Computed values

r2SCAN meta-GGA predicts that Zn2TeS in I-42d has a magnetic moment per atom of 0.00 Bohr magnetons per atom.
r2SCAN meta-GGA gives the Ni-Pd-Pt compound NiPd2Pt in P4mm a magnetic moment per atom of 0.51 Bohr magnetons per atom.
r²SCAN+rVV10 gives silver indium bromide (Ag3InBr8) in C2/m a magnetic moment per atom of 0.00 Bohr magnetons per atom.
DFT-LDA predicts that scandium iron zinc germanide (Sc2FeZn4Ge2) in I4/mmm (magnetic ordering: ferromagnetic) has a magnetic moment per atom of 0.21 Bohr magnetons per atom.
r2SCAN meta-GGA gives CuCrTiS4 in Imma a magnetic moment per atom of 0.00 Bohr magnetons per atom.
r²SCAN+rVV10 predicts that TaVCSe2 in P3m1 has a magnetic moment per atom of 0.00 Bohr magnetons per atom.
r2SCAN meta-GGA predicts that SrCa2RhO5 in Immm has a magnetic moment per atom of 0.00 Bohr magnetons per atom.
r2SCAN meta-GGA predicts that the Nb-V compound Nb5V2 in I4/mmm has a magnetic moment per atom of 0.00 Bohr magnetons per atom.
DFT-LDA gives Heusler ScCo2Sn (+3% biaxial strain parallel to (001), zero out-of-plane strain) a magnetic moment per atom of 0.26 Bohr magnetons per atom. When unstrained ScCo2Sn (Fm-3m) is measured, the saturation moment per atom is 0.255 μB (at 4.2 or 5 K).
r2SCAN meta-GGA gives barium iron ruthenium oxide (Ba2FeRuO6) in Fm-3m a magnetic moment per atom of 0.80 Bohr magnetons per atom.
r²SCAN+U predicts that Na3CeI4Br2 in C2 has a magnetic moment per atom of 0.10 Bohr magnetons per atom.
rev-vdW-DF2 predicts that Sb2Se in P-3m1 has a magnetic moment per atom of 0.00 Bohr magnetons per atom.